- Pd2NiF8 in C2/m: LDA+SOC (remark: not the ground state; doubtful) total spin moment 2.10 μB per formula unit
- (NO)(BrF4) in I4cm: r²SCAN+rVV10 total spin moment 0.00 μB per formula unit
- cubic NbMn4Pb in F-43m: HSE12s (remark: another spin order may be lower) total spin moment 14.56 μB per formula unit
- cubic Ba3Bi4O12 in Im-3: PBEsol total spin moment 0.00 μB per formula unit
- orthorhombic YAgSn2Se4 in Cmmm: r²SCAN+rVV10 total spin moment 0.00 μB per formula unit
- monoclinic NaRhP2O7 in P2_1/c: r²SCAN+rVV10 total spin moment 0.00 μB per formula unit
- monoclinic InNb2O6 in C2/m: r²SCAN total spin moment 0.00 μB per formula unit
- tetragonal LiUN2 in I4_1/amd: r²SCAN total spin moment 0.00 μB per formula unit
- CsCl-type HgMn in Pm-3m: PBEsol total spin moment 0.00 μB per formula unit
- Sc4Zr3O12 in R3: r²SCAN total spin moment 0.00 μB per formula unit
- BiSbTe3 in R3m: HSE06+D3 total spin moment 0.00 μB per formula unit
- trigonal FeBr2 in P-3m1: BEEF-vdW (remark: in its own antiferromagnetic order) total spin moment 0.00 μB per formula unit
- orthorhombic Cs2LuAlO4 in Pca2_1: r²SCAN total spin moment 0.00 μB per formula unit
- rhombohedral RbBrO3 in R3m: r²SCAN total spin moment 0.00 μB per formula unit
- orthorhombic CsVF5 in Pmc2_1: r²SCAN total spin moment 0.00 μB per formula unit
- tetragonal PdTl5Pb2 in I4/m: PBEsol total spin moment 0.00 μB per formula unit